DFT results

tetragonal Sc4Zr5 (space group I4/mmm, No. 139) by r²SCAN → Drude plasma frequency 2.96 eV, Fermi velocity vF (rms) 2.44 ×10⁵ m/s, resistivity–mean free path product (ρλ) 14.9 ×10⁻¹⁶ Ω m², lowest plasma frequency ωp 2.89 eV, maximum Drude plasma frequency 2.99 eV, resistivity–mean free path product along the best axis 14.2 ×10⁻¹⁶ Ω m²
Nb3Ga2N (space group P4132) by r²SCAN → Drude plasma frequency 1.79 eV, Fermi velocity vF (rms) 2.24 ×10⁵ m/s, resistivity–mean free path product (ρλ) 38.2 ×10⁻¹⁶ Ω m²
cubic Y2Rh6Si (space group Fm-3m, No. 225) by r²SCAN → Drude plasma frequency 4.41 eV, Fermi velocity vF (rms) 3.96 ×10⁵ m/s, resistivity–mean free path product (ρλ) 10.7 ×10⁻¹⁶ Ω m²
tetragonal Sc5AgZn4 (space group P4/mmm, No. 123) by r²SCAN → Drude plasma frequency 4.08 eV, Fermi velocity vF (rms) 4.07 ×10⁵ m/s, resistivity–mean free path product (ρλ) 12.7 ×10⁻¹⁶ Ω m², lowest plasma frequency ωp 3.68 eV, maximum Drude plasma frequency 4.27 eV, resistivity–mean free path product along the best axis 11.6 ×10⁻¹⁶ Ω m²
Pb2EuS3 (space group P-3m1) by r2SCAN+rVV10 → Drude plasma frequency 0.35 eV, Fermi velocity vF (rms) 1.74 ×10⁵ m/s, lowest plasma frequency ωp 0.22 eV, maximum Drude plasma frequency 0.40 eV, resistivity–mean free path product along the best axis 819 ×10⁻¹⁶ Ω m², degree of spin polarization of the current 20 %
orthorhombic BaCuVTe3 (space group Cmcm, No. 63) by r2SCAN+rVV10 → Drude plasma frequency 1.16 eV, Fermi velocity vF (rms) 1.62 ×10⁵ m/s, resistivity–mean free path product (ρλ) 81.9 ×10⁻¹⁶ Ω m², lowest plasma frequency ωp 0.65 eV, maximum Drude plasma frequency 1.38 eV, resistivity–mean free path product along the best axis 54.8 ×10⁻¹⁶ Ω m²
hexagonal LaPt2Ga (space group P63/mmc, No. 194) by r²SCAN → Drude plasma frequency 4.92 eV, Fermi velocity vF (rms) 6.57 ×10⁵ m/s, resistivity–mean free path product (ρλ) 14.4 ×10⁻¹⁶ Ω m², lowest plasma frequency ωp 4.11 eV, maximum Drude plasma frequency 5.28 eV, resistivity–mean free path product along the best axis 12.9 ×10⁻¹⁶ Ω m²
tetragonal CuAu7Ga2Sb2 (space group I4/mmm, No. 139) by r²SCAN → Drude plasma frequency 5.77 eV, Fermi velocity vF (rms) 9.08 ×10⁵ m/s, resistivity–mean free path product (ρλ) 14.8 ×10⁻¹⁶ Ω m², lowest plasma frequency ωp 2.92 eV, maximum Drude plasma frequency 6.76 eV, resistivity–mean free path product along the best axis 10.9 ×10⁻¹⁶ Ω m²
Ti6VTe2 (space group P-62m) by r²SCAN → Drude plasma frequency 1.64 eV, Fermi velocity vF (rms) 1.83 ×10⁵ m/s, resistivity–mean free path product (ρλ) 37.1 ×10⁻¹⁶ Ω m², lowest plasma frequency ωp 1.31 eV, maximum Drude plasma frequency 2.14 eV, resistivity–mean free path product along the best axis 21.5 ×10⁻¹⁶ Ω m²
tetragonal TiPd4Zn2Sn (space group P4/mmm, No. 123) by r²SCAN → Drude plasma frequency 4.88 eV, Fermi velocity vF (rms) 4.88 ×10⁵ m/s, resistivity–mean free path product (ρλ) 10.8 ×10⁻¹⁶ Ω m², lowest plasma frequency ωp 4.78 eV, maximum Drude plasma frequency 4.93 eV, resistivity–mean free path product along the best axis 10.3 ×10⁻¹⁶ Ω m²
orthorhombic Hf3ZnO (space group Cmcm, No. 63) by r²SCAN → Drude plasma frequency 3.80 eV, Fermi velocity vF (rms) 4.21 ×10⁵ m/s, resistivity–mean free path product (ρλ) 15.0 ×10⁻¹⁶ Ω m², lowest plasma frequency ωp 2.24 eV, maximum Drude plasma frequency 5.37 eV, resistivity–mean free path product along the best axis 8.03 ×10⁻¹⁶ Ω m²
triclinic Co3Ni2Ir6 (space group P-1, No. 2) by r²SCAN → Drude plasma frequency 2.61 eV, Fermi velocity vF (rms) 1.94 ×10⁵ m/s, resistivity–mean free path product (ρλ) 15.7 ×10⁻¹⁶ Ω m², lowest plasma frequency ωp 2.37 eV, maximum Drude plasma frequency 2.80 eV, resistivity–mean free path product along the best axis 14.0 ×10⁻¹⁶ Ω m²
orthorhombic KHg2F7 (space group Cmmm, No. 65) by r²SCAN → Drude plasma frequency 2.67 eV, Fermi velocity vF (rms) 4.13 ×10⁵ m/s, resistivity–mean free path product (ρλ) 30.1 ×10⁻¹⁶ Ω m², lowest plasma frequency ωp 0.99 eV, maximum Drude plasma frequency 3.99 eV, resistivity–mean free path product along the best axis 15.2 ×10⁻¹⁶ Ω m²
tetragonal Hf2CrRh (space group P4/mmm, No. 123) by r²SCAN → Drude plasma frequency 3.75 eV, Fermi velocity vF (rms) 4.34 ×10⁵ m/s, resistivity–mean free path product (ρλ) 16.2 ×10⁻¹⁶ Ω m², lowest plasma frequency ωp 2.72 eV, maximum Drude plasma frequency 4.17 eV, resistivity–mean free path product along the best axis 13.1 ×10⁻¹⁶ Ω m²
orthorhombic ScNiIrZn (space group Pmmm, No. 47) by r²SCAN → Drude plasma frequency 3.42 eV, Fermi velocity vF (rms) 5.88 ×10⁵ m/s, resistivity–mean free path product (ρλ) 26.1 ×10⁻¹⁶ Ω m², lowest plasma frequency ωp 3.09 eV, maximum Drude plasma frequency 3.84 eV, resistivity–mean free path product along the best axis 20.8 ×10⁻¹⁶ Ω m²
YAgGe2 (space group P4/mmm) by r²SCAN → Drude plasma frequency 6.12 eV, Fermi velocity vF (rms) 8.45 ×10⁵ m/s, resistivity–mean free path product (ρλ) 11.8 ×10⁻¹⁶ Ω m², lowest plasma frequency ωp 6.02 eV, maximum Drude plasma frequency 6.31 eV, resistivity–mean free path product along the best axis 10.5 ×10⁻¹⁶ Ω m²